crystal & space group & theory & result \\
\hline
Li$_6$CS & P$\bar{6}$m2 & SevenNet-l3i5 (machine-learned potential) & cell volume V 102.6 Å³; number of atoms in the cell 8 \\
NbTaTi$_2$HfC$_5$ & Cm & r2SCAN & cell volume V (Z = 2) 220.8 Å³ \\